Simulation summary

crystal  symmetry  system  functional  remark  result
AcKSe2  R-3m  -  optB88-vdW  -  calculated Eg (direct) 2.677 eV
KCeP4O12  P21  -  r²SCAN+U  -  electron effective mass mn* (density of states) 30 m0; effective density of states in the conduction band at 300 K 4.2e+21 cm⁻³; separation between the lowest conduction band and the next one of the same spin 0.00 eV; energy offset to the CBM of the other spin channel 0.85 eV; m*_DOS,h 25 m0; effective density of states for holes at T = 300 K 3.2e+21 cm⁻³
monoclinic BaSeO3  P21/m, monoclinic  -  DFT (r2SCAN)  -  dimensionless Fröhlich coupling strength for electrons 4.50; binding energy of the electron polaron 176 meV; conduction-band polaron mass 3.7 m0; hole Fröhlich coupling constant 6.10; average LO phonon energy 37 meV
orthorhombic ZrSiTe4  Cmc21, orthorhombic  P = 1.5 GPa  rev-vdW-DF2  -  atomic volume 28 Å^3/atom
3C-GaP  -  pair made of a nitrogen-for-phosphorus substitution and a vacancy on the phosphorus sublattice  DFT (r2SCAN)  N_P–v_P(-3) can rearrange into a lower defect; N_P–v_P can rearrange into a lower defect  metastable (2−/3−) triple acceptor level above the valence band 1.67 eV
rhombohedral CoTl3Na3Br8  R-3m, rhombohedral  -  r²SCAN+U+rVV10  -  EFG Vzz (Co) 7.03 ×10²¹ V/m²; EFG asymmetry parameter η at the Co site 0.00; absolute value of eQV_zz/h at the cobalt nucleus 71.4 MHz; highest Co NQR frequency 15.3 MHz
MoO3  Pc  holes  r²SCAN + spin-orbit coupling  -  maximum S²σ/τ at 300 K 16 ×10¹⁰ W/(m K² s); maximum S²σ/τ at 600 K 41 ×10¹⁰ W/(m K² s); maximum S²σ/τ at 900 K 51 ×10¹⁰ W/(m K² s)
rhombohedral Sn2IrLiO6  R3, rhombohedral  -  DFT-PBEsol  -  E_form -1.5 eV atom⁻¹
orthorhombic W2V3Si3  Ibam, orthorhombic  -  DFT (r2SCAN)  -  avg. Bader vol. (V) 10.2 Å³; avg. Bader vol. (W) 15.9 Å³; avg. Bader vol. (Si) 14.9 Å³
tetragonal SnAgPd6  P4/mmm, tetragonal  -  DFT (r2SCAN)  -  avg. Im ε_inter for λ from 800 to 2500 nm 37
HgCdTe2(100) [P-4m2] [zincblende (110)] with a Sm2O2Se(01-11) [P-3m1] overlayer  -  -  r²SCAN+rVV10  -  work of separation per unit area 0.33 J m⁻²; minimum interfacial distance 2.27 Å; interface dipole -0.68 eV
tetragonal Pt2Pd4La2B(101) slab  I4/mmm, tetragonal  outermost layer LaPd2Pt, subsurface B  DFT (r2SCAN)  -  mean in-plane tensile surface stress 3.6 N/m
orthorhombic In7Pd5Sr  Imm2, orthorhombic  -  DFT (r2SCAN)  -  EFG Vzz (Sr) 1.81 ×10²¹ V/m²; EFG asymmetry parameter η at the Sr site 0.86; absolute value of eQV_zz/h at the strontium nucleus 13.4 MHz; highest Sr NQR frequency 2.09 MHz
hexagonal IrMg2Ge  P63/mmc, hexagonal  -  DFT (r2SCAN)  -  shear modulus μ 64.8 GPa; Young's modulus 163 GPa; Poisson ratio (ν) 0.26; mass density 7.54 g/cc; bulk modulus (K) 105 GPa; universal anisotropy index (5G_V/GR + KV/KR − 6) 0.27
T2-Al2MgC2  -  interstitial hydrogen, in the growth regime where the defect forms most readily  r²SCAN with HSE06 band edges  -  defect formation energy E^f for a mid-gap Fermi level 1.43 eV
cubic Al2YLa  Fm-3m, cubic  zinc-for-aluminum substitution, site fraction 1/16  hybrid DFT (HSE06)  -  near-Fermi-level density of states (DOS, window half-width ≈ 0.4 eV) 0.326 states/eV per atom
tetragonal Pd9Mg2La  P4/mmm, tetragonal  -  DFT (r2SCAN)  -  E_form -0.6 eV atom⁻¹
tetragonal ZnPt4Fe  P4/mmm, tetragonal  -  DFT (LDA)  -  element-resolved orbital moment for the most magnetic element 0.043 Bohr magnetons; ν_VRH 0.339; longitudinal acoustic velocity (polycrystalline average) 4.595 km/s; transverse acoustic velocity vT in polycrystalline form 2.268 km/s; Debye temperature from elastic constants 316.2 K
NbSbO4  Pna21  Sn on Sb's site, in the growth that favours it most  r²SCAN with HSE06 band edges  further charges may be stable  charge-state 0 formation energy (EF at the VB maximum) 1.35 eV; charge-state -1 formation energy (EF at the VB maximum) 2.72 eV
rhombohedral Sr3ScB3O9  R-3, rhombohedral  neutral vacancy on the boron sublattice, B-rich limit  DFT (r2SCAN)  -  formation energy E_f 9.2 eV
orthorhombic GaY3Te2  Immm, orthorhombic  -  r²SCAN+rVV10  -  shear modulus μ 36.6 GPa; Young's modulus 91.9 GPa; Poisson ratio (ν) 0.26; mass density 5.84 g/cc; bulk modulus (K) 62.5 GPa; universal anisotropy index (5G_V/GR + KV/KR − 6) 1.6
monoclinic PbSi5  C2/m, monoclinic  (001) biaxial strain, ε = -1.2%  PET-OMAD-S (machine-learned potential)  -  lowest zone-centre optic mode frequency (negative when imaginary) 39.96 cm^-1
CsPbPO4  Pnma  -  r²SCAN shifted to the HSE06 gap + spin-orbit coupling  -  index of refraction for a-polarized light (589 nm) 1.86; real part of the refractive index for E ∥ b at 589 nm 1.85; refractive index at 589 nm for light polarized along c 1.84
SrCaZnSbAs  Cmc21  -  HSE06 + spin-orbit coupling  -  undoped Seebeck coefficient at 600 K -46 uV/K; undoped Seebeck coefficient at 900 K -52 uV/K